Simulation summary

HSE06+D3(BJ) run on PtTaSSe3 (#156) finished: DOS within ~0.4 eV of E_F = 0.252 states/eV per atom
DFT-PBEsol run on Tl4Hg3CdCl4 (#121) finished: DOS within ~0.4 eV of E_F = 0.079 states/eV per atom, Γ-point frequency of the computational cell's topmost phonon branch = 110.7 cm^-1, HgTlCl–CdTlCl mixing energy (P4/nmm endmembers as reference) = -4.577 meV per atom
hybrid DFT (HSE06) run on PtMo2TaSe8 (#10) finished: DOS within ~0.4 eV of E_F = 0.395 states/eV per atom
DFT (LDA) run on AlB5P5As (#6), under uniaxial strain of -1% in the [010] direction finished: DOS within ~0.4 eV of E_F = 0.079 states/eV per atom
DFT (r2SCAN) run on ZnLi2Si (#164), point defect Al_Zn, on 1 of 18 sublattice sites finished: DOS within ~0.4 eV of E_F = 0.074 states/eV per atom
DFT-PBEsol run on CaIrPtSi2 (P4/nmm) finished: DOS within ~0.4 eV of E_F = 0.369 states/eV per atom
r²SCAN+D3(BJ) run on W2SnS8 (#164) finished: DOS within ~0.4 eV of E_F = 0.401 states/eV per atom
AM05 run on Hf4ZnC2Sb (P-6m2), Ta substituting for Hf (site 1 of 2), 1 in 16 finished: DOS within ~0.4 eV of E_F = 0.474 states/eV per atom
vdW-DF-cx run on ordered Ta0.75Nb0.25W (#47) finished: DOS within ~0.4 eV of E_F = 0.740 states/eV per atom
DFT (r2SCAN) run on MgZn2-type Mg2Ba, point defect Sr_Ba, on 1 of 12 sublattice sites finished: DOS within ~0.4 eV of E_F = 0.761 states/eV per atom
rVV10 run on 1T-VSe2 (P-3m1), N substituting for Se, 1 in 18 finished: DOS within ~0.4 eV of E_F = 0.665 states/eV per atom, degree of spin polarisation around E_F = 20.43 %, M_tot per cell = 5.473 μB, maximum spin magnetic moment on a single atom = 0.992 μB
DFT-PBEsol run on Cu3AsTe4 (#31) finished: DOS within ~0.4 eV of E_F = 0.440 states/eV per atom
hybrid DFT (HSE06) run on FePtCo14 (Amm2) finished: DOS within ~0.4 eV of E_F = 0.232 states/eV per atom, degree of spin polarisation around E_F = 2.74 %, maximum spin magnetic moment on a single atom = 3.384 μB
SOGGA run on Nb3Br8, sheet (remark: doubtful: the average over energy may be far from the value at the Fermi level itself, and can even change the other way) finished: DOS within ~0.4 eV of E_F = 0.259 states/eV per atom
DFT (r2SCAN) run on Mo8Nb2Hf (#12), point defect Pb_Nb, 25% Pb substitution finished: DOS within ~0.4 eV of E_F = 0.622 states/eV per atom
HISS run on ZnAu5Pd2 (#55), point defect Li_Au (site 2 of 3), 10% Li substitution finished: DOS within ~0.4 eV of E_F = 0.194 states/eV per atom
WC run on Ni4PdPtFe6 (#99), point defect Cu_Ni (site 3 of 4), 25% Cu substitution finished: DOS within ~0.4 eV of E_F = 0.814 states/eV per atom, degree of spin polarisation around E_F = -43.28 %, M_tot per cell = 18.52 μB, maximum spin magnetic moment on a single atom = 2.726 μB
DFT (r2SCAN) run on Fe5CoGe6 (P2/m), Si substituting for Ge (next to 2 Co and 4 Fe), 1 in 12 (remark: doubtful) finished: DOS within ~0.4 eV of E_F = 0.563 states/eV per atom, degree of spin polarisation around E_F = -9.27 %, M_tot per cell = 16.97 μB, maximum spin magnetic moment on a single atom = 2.307 μB
MS-PBEl run on Sc4PtCu2Al (R-3m), Ni substituting for Cu, 1 in 8 finished: DOS within ~0.4 eV of E_F = 0.608 states/eV per atom
r²SCAN+SOC run on Ga2In4N5As (#1) finished: DOS within ~0.4 eV of E_F = 0.071 states/eV per atom
DFT-PBEsol run on Pt4IrMg5 (#123) (remark: doubtful) finished: DOS within ~0.4 eV of E_F = 0.362 states/eV per atom
DFT (LDA) run on Hf6Sc2In (Immm) finished: DOS within ~0.4 eV of E_F = 1.194 states/eV per atom
DFT (r2SCAN) run on NiCr2B2 (#71), point defect Pt_Ni, on 1 of 7 sublattice sites finished: DOS within ~0.4 eV of E_F = 0.609 states/eV per atom
DFT (r2SCAN) run on Au3AlSbBi (#11) finished: DOS within ~0.4 eV of E_F = 0.345 states/eV per atom
rev-vdW-DF2 run on WTaSe2Te2 (#156), neutral point defect V_Te (site 3 of 4), 36-atom host supercell finished: DOS within ~0.4 eV of E_F = 0.429 states/eV per atom
WC run on Ir3RuSr8 (#221) finished: DOS within ~0.4 eV of E_F = 0.763 states/eV per atom
DFT (r2SCAN) run on Pt3Cu (Cmmm), neutral Pt vacancy (next to 4 Cu and 8 Pt), 32-atom cell finished: DOS within ~0.4 eV of E_F = 0.916 states/eV per atom
GAM run on Ni6HfGe6 (#191), +1.5% (0001) biaxial strain, out-of-plane dimension fixed finished: DOS within ~0.4 eV of E_F = 0.589 states/eV per atom, strain-induced change in total energy = 6.137 meV per atom, average in-plane stress (tensile positive) = 5.212 GPa
SCAN run on Al5Ru7Nb2 (#10), neutral point defect V_Ru (site 1 of 4), 28-atom host supercell (remark: doubtful: the average over energy may be far from the value at the Fermi level itself, and can even change the other way) finished: DOS within ~0.4 eV of E_F = 0.407 states/eV per atom
r²SCAN+rVV10 run on InPt6Cr (#123), point defect Pb_In, on 1 of 4 sublattice sites finished: DOS within ~0.4 eV of E_F = 0.891 states/eV per atom, degree of spin polarisation around E_F = 39.20 %, M_tot per cell = 12.19 μB, maximum spin magnetic moment on a single atom = 3.147 μB
HSE03 run on Au5Pt4 (#139) finished: DOS within ~0.4 eV of E_F = 0.582 states/eV per atom
rMS-RPBEl run on BiNiV (#194) (remark: not the ground state) finished: DOS within ~0.4 eV of E_F = 0.865 states/eV per atom, degree of spin polarisation around E_F = 13.73 %, maximum spin magnetic moment on a single atom = 1.719 μB